CsCaBiO3 (P21/m) was studied in r2SCAN+rVV10, where its shortest Bi–O bond length equals 2.04 Å, its shortest Ca–O bond length equals 2.23 Å and its shortest Cs–O bond length equals 2.84 Å.
Within r2SCAN, CaPt$_2$B (P6$_2$22, no. 180) is found to have a shortest Pt–B bond length of 2.10 Å and a shortest Ca–Pt bond length of 3.01 Å.
Within r2SCAN, clinopyroxene NaInGe$_2$O$_6$ is found to have a shortest Ge–O bond length of 1.71 Å, a shortest In–O bond length of 2.06 Å and a shortest Na–O bond length of 2.28 Å.
Ba$_2$Sr$_3$Ca$_4$ (C2/m, no. 12) was studied in r2SCAN, where its nearest-neighbour Ca–Ca distance equals 3.97 Å, its shortest Sr–Ca bond length equals 4.03 Å and its shortest Ba–Sr bond length equals 4.16 Å.
low-temperature tetragonal (LTT) Nd$_2$NiO$_4$ was studied in r2SCAN+U, where its shortest Ni–O bond length equals 1.95 Å and its shortest Nd–O bond length equals 2.30 Å.
Ni$_2$PtIn (I4/mmm, no. 139) was studied in r2SCAN, where its shortest Ni–In bond length equals 2.65 Å and its shortest Ni–Pt bond length equals 2.65 Å.
Within r2SCAN, Ba$_3$In$_2$Ge$_4$ (C2/m, no. 12) is found to have a nearest-neighbour Ge–Ge distance of 2.53 Å, a shortest In–Ge bond length of 2.72 Å and a shortest Ba–Ge bond length of 3.33 Å.
Within r2SCAN, SrRhSn4 (Cmcm) is found to have a shortest Rh–Sn bond length of 2.60 Å, a nearest-neighbour Sn–Sn distance of 3.10 Å and a shortest Sr–Sn bond length of 3.33 Å.
Ce$_3$ThO$_8$ (Pm$\bar{3}$m, no. 221) was studied in r2SCAN, where its shortest Ce–O bond length equals 2.37 Å and its shortest Th–O bond length equals 2.40 Å.
Within r2SCAN, Sr$_7$Au$_3$ (P6$_3$mc, no. 186) is found to have a shortest Sr–Au bond length of 3.16 Å.
NpZr$_2$F$_{11}$ (Ibam, no. 72) was studied in r2SCAN+U, where its shortest Zr–F bond length equals 2.03 Å and its shortest Np–F bond length equals 2.40 Å.
Within r2SCAN, La$_6$RuZn$_2$ (Amm2, no. 38) is found to have a shortest La–Ru bond length of 2.78 Å and a shortest La–Zn bond length of 3.27 Å.
Y$_6$Ge$_3$Se$_2$S (C2/m, no. 12) was studied in r2SCAN, where its shortest Y–Ge bond length equals 2.85 Å, its shortest Y–S bond length equals 2.92 Å and its shortest Y–Se bond length equals 2.96 Å.
Within r2SCAN, ScZr2Rh (I4/mmm) is found to have a shortest Sc–Rh bond length of 2.80 Å, a shortest Zr–Rh bond length of 2.84 Å and a nearest-neighbour Zr–Zr distance of 3.13 Å.
Within r2SCAN, ScZr4Zn (C2/c) is found to have a shortest Zr–Zn bond length of 2.81 Å and a shortest Sc–Zn bond length of 2.90 Å.
Within r2SCAN, Fr3YF7 (Cm) is found to have a nearest-neighbour F–F distance of 1.94 Å, a shortest Y–F bond length of 2.16 Å and a shortest Fr–F bond length of 2.98 Å.